Crystal & Symmetry & Theory & Result \\
\hline
TiMo$_{5}$ & C2/m, monoclinic & r2SCAN meta-GGA & formation energy relative to the convex hull 2 meV per atom; cohesion energy 5.59 eV per atom; Fermi-level density of states 0.53 per eV per atom; bare Sommerfeld coefficient 7.50 mJ/(mol K²); density 9.36 g cm⁻³ \\
TiSbS$_{3}$ & Pnma, orthorhombic & r2SCAN+rVV10 & formation energy relative to the convex hull 33 meV per atom; cohesion energy 4.37 eV per atom; Fermi-level density of states 0.19 per eV per atom; bare Sommerfeld coefficient 2.30 mJ/(mol K²); density 4.16 g cm⁻³; E$_{form}$ (SOC) -0.978 eV per atom \\
Sc4TiRh5 & P4/mmm & r2SCAN meta-GGA & formation energy relative to the convex hull 13 meV per atom; cohesion energy 5.81 eV per atom; Fermi-level density of states 0.55 per eV per atom; bare Sommerfeld coefficient 12.9 mJ/(mol K²); density 7.61 g cm⁻³ \\
BaAu$_{6}$Al & P4/mmm, tetragonal & r2SCAN meta-GGA & formation energy relative to the convex hull 87 meV per atom; cohesion energy 3.68 eV per atom; Fermi-level density of states 0.38 per eV per atom; bare Sommerfeld coefficient 7.28 mJ/(mol K²); density 12.82 g cm⁻³; E$_{form}$ (SOC) -0.407 eV per atom \\
W$_{2}$Rh$_{3}$Ir$_{3}$ & P-6m2, hexagonal & r2SCAN meta-GGA & formation energy relative to the convex hull 0.0 meV per atom; cohesion energy 7.04 eV per atom; Fermi-level density of states 0.67 per eV per atom; bare Sommerfeld coefficient 12.56 mJ/(mol K²); density 18.26 g cm⁻³; E$_{form}$ (SOC) -0.332 eV per atom \\
La$_{5}$RhAu$_{2}$ & Pbam, orthorhombic & r2SCAN meta-GGA & formation energy relative to the convex hull 13 meV per atom; cohesion energy 4.69 eV per atom; Fermi-level density of states 1.01 per eV per atom; bare Sommerfeld coefficient 18.96 mJ/(mol K²); density 8.27 g cm⁻³; E$_{form}$ (SOC) -0.713 eV per atom \\
CaBiMn$_{2}$O$_{6}$ & Pmn2$_{1}$, orthorhombic & r2SCAN+U & formation energy relative to the convex hull 22 meV per atom; Fermi-level density of states 0.16 per eV per atom; bare Sommerfeld coefficient 3.8 mJ/(mol K²); density 6.76 g cm⁻³; E$_{form}$ (SOC) -2.073 eV per atom \\
HfV$_{2}$Fe$_{9}$ & R-3m, rhombohedral & r2SCAN meta-GGA & formation energy relative to the convex hull 119 meV per atom; cohesion energy 4.83 eV per atom; Fermi-level density of states 0.48 per eV per atom; bare Sommerfeld coefficient 13.6 mJ/(mol K²); density 8.21 g cm⁻³; E$_{form}$ (SOC) -0.026 eV per atom \\
Mg$_{3}$CuAu$_{6}$ & P2$_{1}$/m, monoclinic & r2SCAN meta-GGA & formation energy relative to the convex hull 18 meV per atom; cohesion energy 3.37 eV per atom; Fermi-level density of states 0.26 per eV per atom; bare Sommerfeld coefficient 6.2 mJ/(mol K²); density 13 g cm⁻³; E$_{form}$ (SOC) -0.419 eV per atom \\
Yb2BiO2(AsO4) & Cmc21 & r2SCAN meta-GGA & formation energy relative to the convex hull 165 meV per atom; cohesion energy 4.88 eV per atom; Fermi-level density of states 0.63 per eV per atom; bare Sommerfeld coefficient 14.8 mJ/(mol K²); density 8.13 g cm⁻³; E$_{form}$ (SOC) -2.219 eV per atom \\
Ba$_{2}$Au$_{2}$Bi$_{3}$ & C2/m, monoclinic & r2SCAN+rVV10 & formation energy relative to the convex hull 127 meV per atom; cohesion energy 3.48 eV per atom; Fermi-level density of states 0.31 per eV per atom; bare Sommerfeld coefficient 5.18 mJ/(mol K²); density 10.07 g cm⁻³; E$_{form}$ (SOC) -0.651 eV per atom \\
NaBa4Mn2O9 & P321 & r2SCAN+U & formation energy relative to the convex hull 0.0 meV per atom; Fermi-level density of states 0.55 per eV per atom; bare Sommerfeld coefficient 20.8 mJ/(mol K²); density 5.74 g cm⁻³ \\
Sc6Zr2Ti & P42/mnm & r2SCAN meta-GGA & formation energy relative to the convex hull 88 meV per atom; cohesion energy 4.39 eV per atom; Fermi-level density of states 1.12 per eV per atom; bare Sommerfeld coefficient 23.76 mJ/(mol K²); density 3.90 g cm⁻³ \\
MgTaB4 & Immm & r2SCAN meta-GGA & formation energy relative to the convex hull 37 meV per atom; cohesion energy 6.25 eV per atom; Fermi-level density of states 0.17 per eV per atom; bare Sommerfeld coefficient 2.40 mJ/(mol K²); density 7.51 g cm⁻³; E$_{form}$ (SOC) -0.504 eV per atom \\
Ba$_{3}$Ag$_{2}$Au$_{4}$ & C2/m, monoclinic & r2SCAN meta-GGA & formation energy relative to the convex hull 1 meV per atom; cohesion energy 3.50 eV per atom; Fermi-level density of states 0.31 per eV per atom; bare Sommerfeld coefficient 6.57 mJ/(mol K²); density 9.09 g cm⁻³; E$_{form}$ (SOC) -0.649 eV per atom \\
HfCrGe2 & Pbam & r2SCAN meta-GGA & formation energy relative to the convex hull 0.0 meV per atom; cohesion energy 4.80 eV per atom; Fermi-level density of states 0.54 per eV per atom; bare Sommerfeld coefficient 5.04 mJ/(mol K²); density 9.66 g cm⁻³; E$_{form}$ (SOC) -0.402 eV per atom \\
SrFeOsO$_{6}$ & P312, trigonal & r2SCAN+U & formation energy relative to the convex hull 41 meV per atom; Fermi-level density of states 0.25 per eV per atom; bare Sommerfeld coefficient 5.31 mJ/(mol K²); density 5.76 g cm⁻³; E$_{form}$ (SOC) -1.814 eV per atom \\
MgNiIrSn & I-4m2, tetragonal & r2SCAN meta-GGA & formation energy relative to the convex hull 51 meV per atom; cohesion energy 4.48 eV per atom; Fermi-level density of states 0.34 per eV per atom; bare Sommerfeld coefficient 3.20 mJ/(mol K²); density 10.78 g cm⁻³; E$_{form}$ (SOC) -0.280 eV per atom \\
Sc3CoP2 & Pnma & r2SCAN meta-GGA & formation energy relative to the convex hull 0.0 meV per atom; cohesion energy 5.16 eV per atom; Fermi-level density of states 0.39 per eV per atom; bare Sommerfeld coefficient 5.46 mJ/(mol K²); density 4.23 g cm⁻³ \\
MnPt$_{6}$Al$_{5}$ & C2/m, monoclinic & r2SCAN meta-GGA & formation energy relative to the convex hull 82 meV per atom; cohesion energy 5.58 eV per atom; Fermi-level density of states 0.27 per eV per atom; bare Sommerfeld coefficient 7.6 mJ/(mol K²); density 12.99 g cm⁻³; E$_{form}$ (SOC) -0.939 eV per atom \\
Ba$_{3}$Pd$_{4}$In$_{2}$ & C2/m, monoclinic & r2SCAN meta-GGA & formation energy relative to the convex hull 51 meV per atom; cohesion energy 3.66 eV per atom; Fermi-level density of states 0.43 per eV per atom; bare Sommerfeld coefficient 9.00 mJ/(mol K²); density 7.24 g cm⁻³ \\
Co8Rh & I4/mmm & r2SCAN meta-GGA & formation energy relative to the convex hull 16 meV per atom; cohesion energy 4.80 eV per atom; Fermi-level density of states 0.72 per eV per atom; bare Sommerfeld coefficient 15.21 mJ/(mol K²); density 9.39 g cm⁻³ \\
Zr10CoSb5 & I422 & r2SCAN meta-GGA & formation energy relative to the convex hull 0.0 meV per atom; cohesion energy 5.37 eV per atom; Fermi-level density of states 0.51 per eV per atom; bare Sommerfeld coefficient 19.4 mJ/(mol K²); density 7.59 g cm⁻³; E$_{form}$ (SOC) -0.721 eV per atom \\
TlAg$_{2}$TcBr$_{8}$ & P-1, triclinic & r2SCAN+rVV10 & formation energy relative to the convex hull 47 meV per atom; cohesion energy 2.80 eV per atom; Fermi-level density of states 0.10 per eV per atom; bare Sommerfeld coefficient 2.9 mJ/(mol K²); density 5.65 g cm⁻³; E$_{form}$ (SOC) -0.521 eV per atom \\